Calculated properties

With r2SCAN meta-GGA, we obtain for Cs3Sc8Th3Se16 (space group R-3m) a volume of the unit cell (hexagonal axes, Z = 3) of 2471 Å³ and a volume per atom of 27.46 Å³.
Calculations on Tl2Ba3O5Br2 (space group I4/mmm, no. 139) with HSE06 hybrid DFT yield a unit cell volume of 505.2 Å³, a number of formula units Z of 2 and a volume per atom of 21.05 Å³.
With GGA-PBEsol, we obtain for tetragonal CsAuI3 (space group I4/mmm) a unit-cell volume (20 atoms) of 786.7 Å³.
Calculations on Sr3NiH2O3 (space group P4/mbm, no. 127) with r2SCAN meta-GGA yield a volume of the unit cell (18 atoms) of 235.8 Å³ and a volume per atom of 13.10 Å³.
With HSE06 hybrid DFT, we obtain for Mg3W2N6 (space group I4/mmm, no. 139) a cell volume V of 263.1 Å³ and a number of atoms in the cell of 22.
Calculations on PtO (space group P63mc, no. 186) with OFR2 yield a cell volume (4 atoms) of 48.19 Å³.
With HSE06 hybrid DFT, we obtain for Ca2LiAuIn4 (space group Amm2) a cell volume of 386.2 Å³, a number of formula units Z of 2 and a volume per atom of 24.14 Å³.
With r2SCAN meta-GGA, we obtain for K2BaTa2O7 (space group I4/mmm, no. 139) a unit cell volume of 353.4 Å³ and a number of formula units Z of 2.
Calculations on Mg5Ag4Bi (space group P4/mmm, no. 123) with r2SCAN meta-GGA yield a volume of the unit cell (Z = 1) of 197.8 Å³.
With GGA-PBEsol, we obtain for Y2CoCuO6 (space group R-3, no. 148) (remark: doubtful) a cell volume V (hexagonal axes, Z = 3) of 311.7 Å³ and a volume per atom of 10.39 Å³.
Calculations on RuSi (space group Fm-3m, no. 225) with TM yield a unit cell volume (8 atoms) of 113.5 Å³ and a volume per atom of 14.19 Å³.
With SevenNet-l3i5 (machine-learned potential), we obtain for ZrScCu (space group P4/nmm, no. 129) a conventional cell volume of 117.2 Å³ and a number of formula units Z of 2.